DFT results

Within r2SCAN+rVV10, Cs₄GeS₆Sn (Cm) is found to have a d_NN(Ge–S) of 2.16 Å, a d_NN(Sn–S) of 2.34 Å and a d_NN(Cs–S) of 3.38 Å.